Simulation summary

When Th3LaN4 in #65 is calculated with r²SCAN, the calculated energy gap including spin-orbit interaction is 0.00 eV.
When Zr3Hf2P2Te4 in #166 is calculated with HSE06, the calculated energy gap including spin-orbit interaction is 0.00 eV.
When Ba3Ta2O7 in I4/mmm is calculated with HSE06, the calculated energy gap including spin-orbit interaction is 0.00 eV.
When a random mixed crystal of Si2.222Te0.778N4 in #1 is calculated with HSE06 (remark: The cell didn't keep the structure that is given, since its atoms moved up to 2.0 Å from their sites and the atoms of one kind of site moved 0.86 Å together, so its values are those of a distorted form), the calculated energy gap including spin-orbit interaction is 1.85 eV.
When AuAsTe in #8 is calculated with r²SCAN+rVV10, the calculated energy gap including spin-orbit interaction is 0.00 eV.
When AlGa2CuIr2Ti3 in #38 is calculated with r²SCAN, the calculated energy gap including spin-orbit interaction is 0.00 eV.
When Bi2Pd2Ca (CaBe2Ge2 type, P4/nmm) is measured, the band gap is 0 eV (a metal, no gap). We ran r²SCAN on Bi2Pd2Ca in #11 and found that its calculated energy gap including spin-orbit interaction is 0.00 eV.
When ZnPt5Sc2 in #55 is calculated with r²SCAN, the calculated energy gap including spin-orbit interaction is 0.00 eV.
When BaPt3As3 in Pm-3n is calculated with r²SCAN, the calculated energy gap including spin-orbit interaction is 0.00 eV.
When Zr5SrRa4O15 in #166 is calculated with HSE06, the calculated energy gap including spin-orbit interaction is 4.68 eV.
We ran r²SCAN on ZnPd6Hf in #123 and found that its calculated energy gap including spin-orbit interaction is 0.00 eV.
We ran r²SCAN on PtYLiGe2 in #119 and found that its calculated energy gap including spin-orbit interaction is 0.00 eV.
We ran r²SCAN on IrLa in #62 and found that its calculated energy gap including spin-orbit interaction is 0.00 eV.
We ran r²SCAN on Al3Pt5La2 in #72 and found that its calculated energy gap including spin-orbit interaction is 0.00 eV.
When NpN2 in #225 is calculated with r²SCAN, the calculated energy gap including spin-orbit interaction is 0.00 eV.
When a random mixed crystal of InTaxNb1−xO4 (x = 0.9) in #13 is calculated with HSE06, the calculated energy gap including spin-orbit interaction is 5.20 eV, the calculated E_g^dir is 5.47 eV and the calculated band gap bowing parameter is 0.73 eV.
When a random mixed crystal of InxAl1−xP (x = 0.108) in #216 is calculated with HSE06, the calculated energy gap including spin-orbit interaction is 2.26 eV and the calculated band gap bowing parameter is 0.10 eV.
When BiSrBa2O5 in #36 is calculated with r²SCAN, the calculated energy gap including spin-orbit interaction is 0.00 eV.
When ordered Na0.5Li2.5Ga3.5Al0.5SbTe6 in #1 is calculated with HSE06, the calculated energy gap including spin-orbit interaction is 1.66 eV.
We ran r²SCAN on In2Au6Sb in #164 and found that its calculated energy gap including spin-orbit interaction is 0.00 eV.
When Ba5RhSb2 in Pbam is calculated with HSE06, the calculated energy gap including spin-orbit interaction is 0.00 eV.
We ran r²SCAN on SrCa2Sn in Cmcm and found that its calculated energy gap including spin-orbit interaction is 0.00 eV.
When Sn2SbSe4 in #43 is calculated with r²SCAN+rVV10, the calculated energy gap including spin-orbit interaction is 0.00 eV.
We ran r²SCAN on Ir2ZnSi in Fm-3m and found that its calculated energy gap including spin-orbit interaction is 0.00 eV.